| crystal | symmetry | functional | remark | total magnetic moment [μB/formula unit] |
|---|---|---|---|---|
| MnPdIrO6 | P-31c | r2SCAN+U | - | 2.00 |
| TiSnTe | No. 129 | r2SCAN+rVV10 | the magnetic order is undecided | 0.17 |
| MoVSe2Te2 | No. 6 | optB86b-vdW | another spin order may be lower | 0.51 |
| La3AlTiS7 | No. 173 | DFT (r2SCAN) | the magnetic order is undecided | 2.00 |
| BaV4O9 | No. 13 | r2SCAN+U | - | 0.00 |
| Ir2Sn4GeSi | P21 | DFT (r2SCAN) | - | 0.00 |
| ScTaO4 | No. 4 | DFT (r2SCAN) | - | 0.00 |
| La2Ru | No. 58 | DFT (PBE) | - | 0.00 |
| CsSiCl3 | No. 160 | DFT (r2SCAN) | - | 0.00 |
| Be2SiF8 | No. 164 | r2SCAN+rVV10 | - | 0.00 |
| SrCaFe4Ge4 | Cmmm | r2SCAN+rVV10 | another spin order may be lower | 10.54 |
| Fe4Pd4Pt5 | I4/m | DFT (r2SCAN) | another spin order may be lower | 17.07 |
| WFe14Ge | No. 65 | DFT (r2SCAN) | - | 34.68 |
| SrAl2O4 | No. 63 | DFT (r2SCAN) | - | 0.00 |
| Cu(C4H4N2)(NO3)2·2H2O | C2/c | r2SCAN+rVV10 | - | 0.00 |
| CaNi4B | No. 191 | DFT (PBE) | - | 0.00 |